HSE06 run on monoclinic Rb2FeI4 in P21, monoclinic finished: theoretical Eg (direct) = 3.32 eV, theoretical fundamental gap including spin–orbit effects = 3.18 eV
r2SCAN run on rhombohedral Y2CrIr3 in R-3m, rhombohedral (remark: With all its spins parallel, the crystal lies 25 meV per spin above this order in r2SCAN, which is far less than in the model. So its spins don't follow the model, and none of these values can be relied on) finished: Weiss temperature θW = -291 K
r2SCAN+rVV10 run on monoclinic SrCaN in C2/m, monoclinic finished: 450 nm reflectance = 24 %, 550 nm reflectance = 20 %, 633 nm reflectance = 21 %, 650 nm reflectance = 20 %
r2SCAN+rVV10 shifted to the HSE06 gap run on triclinic C12H11IO in P-1, triclinic finished: long-wavelength limit of the optical refractive index n∞ = 1.80, high-frequency dielectric constant ε∞ = 3.23, RI at 589 nm = 1.84, birefringence Δn at long wavelengths = 0.130, 589 nm birefringence = 0.148, reciprocal dispersive power = 27
r2SCAN run on tetragonal BaIn4 in I4/mmm, tetragonal finished: electron-phonon coupling strength = 0.31, share of the total EPC constant due to the three lowest-frequency phonon branches = 43 %, SC transition temperature (Tc) = 0.00 K, anisotropic Tc = 0.00 K, electronic specific heat coefficient γ including electron-phonon enhancement = 3.2 mJ/(K² mol of formula units), spin-summed density of states at the Fermi energy = 0.20 per eV per atom
HSE06 with spin–orbit coupling run on YBi2InO6 in P21/c, electrons finished: highest power factor normalised by the relaxation time at room temperature = 11 ×10¹⁰ W/(m K² s), highest power factor normalised by the relaxation time at 600 K = 21 ×10¹⁰ W/(m K² s), highest power factor normalised by the relaxation time at 900 K = 26 ×10¹⁰ W/(m K² s)
r2SCAN run on tetragonal SrPtZnGe2 in I-4m2, tetragonal finished: electric field gradient Vzz at Sr = -0.62 ×10²¹ V/m², ηQ(Sr) = 0.00, modulus of the strontium nuclear quadrupole coupling e²Qq/h = 4.58 MHz, highest zero-field quadrupole resonance frequency of the Sr nuclei = 0.763 MHz, electric field gradient Vzz at Zn = -1.06 ×10²¹ V/m², ηQ(Zn) = 0.00
PET-MAD-S 1.6 (machine-learned potential) run on Li8SnGeO8 in Amm2, +3% shear strain between [010] and [001] finished: elastic strain energy = 1.104 meV per atom, shear stress component = 1.227 GPa
PET-MAD-S 1.6 (machine-learned potential) run on HfTa4NbC6 in P3m1 finished: single-crystal elastic constant C44 = 204.9 GPa, Hill-averaged Poisson ratio = 0.253, longitudinal wave speed cL in a polycrystal = 5.897 km s⁻¹, isotropic aggregate VS = 3.391 km s⁻¹, Debye temperature from elastic constants = 499.2 K
r2SCAN run on monoclinic WMn2P12 in C2/c, monoclinic finished: average Bader volume of W = 14.5 Å^3, average Bader volume of Mn = 9.6 Å^3, average Bader volume of P = 15.2 Å^3
HSE06 run on NbW2Mo2S10, sheet finished: work function φ = 6.09 eV
r2SCAN with HSE06 band edges run on α-germanium nitride, N self-interstitial (remark: further charges may be stable) finished: (3+/1+) defect level below the bottom of the conduction band = 2.89 eV, (1+/1−) defect level above the top of the valence band = 2.49 eV, (1+/1−) defect level below the bottom of the conduction band = 1.31 eV, (1−/3−) defect level above the top of the valence band = 3.15 eV